Calculated properties

## Y3Si5 on ZnTe(110)
r2SCAN meta-GGA results
interfacial energy γ: -0.44 J/m^2

## Y3Si5 on Ge(110)
r2SCAN meta-GGA results
interfacial energy γ: -0.03 J/m^2

## Pd3B deposited on diamond(001)
r2SCAN meta-GGA results
interfacial energy γ: 4.37 J/m^2

## Al on InAs(001)
r2SCAN meta-GGA results
interfacial energy γ: 0.75 J/m^2

## Sc deposited on Ge(111)
r2SCAN meta-GGA results
interfacial energy γ: -3.54 J/m^2

## Zr deposited on ZnTe(110)
r2SCAN meta-GGA results
interfacial energy γ: -0.15 J/m^2

## Y3Si5 on GaSb(001)
r2SCAN meta-GGA results
interfacial energy γ: 0.36 J/m^2

## PtSi deposited on BeTe(110)
r2SCAN meta-GGA results
interfacial energy γ: 1.09 J/m^2

## ZrRuSi deposited on SiGe(001)
r2SCAN meta-GGA results
interfacial energy γ: 0.80 J/m^2

## Ta2B deposited on β-Ga2O3(100)
r2SCAN meta-GGA results
interfacial energy γ: -0.01 J/m^2

## IrO2 on GaAs(001)
r2SCAN meta-GGA results
interfacial energy γ: -1.28 J/m^2

## Hf deposited on InGaP2(001)
r2SCAN meta-GGA results
interfacial energy γ: -1.57 J/m^2

## Pb deposited on GaN(0001)
r2SCAN meta-GGA results
interfacial energy γ: 1.37 J/m^2

## Nb3Ge deposited on AlSb(001)
r2SCAN meta-GGA results
interfacial energy γ: 0.69 J/m^2

## Lu5Si3 on Si(001), with segregated B
r2SCAN meta-GGA results
interfacial energy γ: 0.82 J/m^2

## PdTe deposited on ZnO(0001)
r2SCAN meta-GGA results
interfacial energy γ: 1.21 J/m^2